We ran DFT-HSE06 on As vacancy in MgSiAsP [I212121] and found that its transition level ε(3+/2+) measured from the VBM is 0.17 eV, its transition level ε(3+/2+) measured down from the CBM is 1.72 eV, its transition level ε(2+/+) measured from the VBM is 0.20 eV, its transition level ε(2+/+) measured down from the CBM is 1.69 eV, its transition level ε(+/0) measured from the VBM is 0.87 eV and its donor ionization energy (+/0) is 1.02 eV.
We ran DFT-r2SCAN on YAg2In [Fm-3m] and found that its bulk resistivity at room temperature is 21.0 micro-ohm cm.
We ran DFT-r2SCAN on the (101) surface of Fe2MnAl [I4mm] (ending in half a plane of Fe over Al) and found that its E_vac − E_F is 4.19 eV.
When IrFeTi2 [No. 123] is calculated with DFT-r2SCAN, the magnetic moment per atom is 0.21 μB per atom.
When diffusion of interstitial B in GaSb (zinc-blende, q=+1) is calculated with RPA+ on r2SCAN's orbitals, the migration energy for three-dimensional diffusion is 0.73 eV.
When NbZnF6 [No. 149] is calculated with DFT-r2SCAN, the avg. on-site spring constant k of Zn is 164 N/m, the avg. on-site spring constant k of Nb is 514 N/m and the avg. on-site spring constant k of F is 121 N/m.
We ran r2SCAN+U shifted to the HSE06 gap on Ca2FeTeO6 [P-1] and found that its calculated offset of the absorption onset above the band gap is 0.99 eV, its photon energy at which the direct absorption coefficient reaches 10 μm⁻¹ is 4.59 eV, its linear absorption coefficient (direct transitions, 589 nm) is 0.00 per μm and its ideal solar cell efficiency η (thickness L = 0.5 μm, direct absorption) is 4.2 %.
We ran DFT (LDA) on PdBa2O4 [No. 65] (remark: without LO-TO splitting) and found that its maximum zone-center phonon frequency (no LO-TO splitting) is 503 cm⁻¹.